DFT results

r2SCAN run on RbAl6Si2F27 (R32) finished: modulus of rigidity = 38 GPa, elastic modulus = 88 GPa
r2SCAN run on KEr₂Cu₃Se₅ (#63) finished: modulus of rigidity = 31.3 GPa, elastic modulus = 78.0 GPa, Poisson's ratio σ = 0.25, mass density = 6.51 g/cm³, bulk modulus (K) = 51.4 GPa, universal anisotropy index A^U = 0.26
r2SCAN+rVV10 run on AgMo₆Te₆ (#12) finished: modulus of rigidity = 18 GPa, elastic modulus = 46 GPa
r2SCAN run on Ba₄PdAg₃ (#25) finished: modulus of rigidity = 11.8 GPa, elastic modulus = 30.7 GPa, Poisson's ratio σ = 0.30, mass density = 5.84 g/cm³, bulk modulus (K) = 24.9 GPa, universal anisotropy index A^U = 0.30
r2SCAN run on YFeRhGe₂ (#119) finished: modulus of rigidity = 48.6 GPa, elastic modulus = 129 GPa, Poisson's ratio σ = 0.33, mass density = 7.58 g/cm³, bulk modulus (K) = 127 GPa, universal anisotropy index A^U = 0.11
r2SCAN run on Cu3Au4Al2 (C2/m) finished: modulus of rigidity = 29.8 GPa, elastic modulus = 83.9 GPa, Poisson's ratio σ = 0.41, mass density = 12.9 g/cm³, bulk modulus (K) = 153 GPa, universal anisotropy index A^U = 5.6
r2SCAN run on RbK₂TbV₂O₈ (#164) finished: modulus of rigidity = 29.6 GPa, elastic modulus = 74.3 GPa, Poisson's ratio σ = 0.26, mass density = 3.91 g/cm³, bulk modulus (K) = 49.4 GPa, universal anisotropy index A^U = 0.88
r2SCAN run on BaFe2AsP (I4mm) finished: modulus of rigidity = 40.8 GPa, elastic modulus = 100 GPa, Poisson's ratio σ = 0.23, mass density = 5.77 g/cm³, bulk modulus (K) = 62.2 GPa, universal anisotropy index A^U = 0.23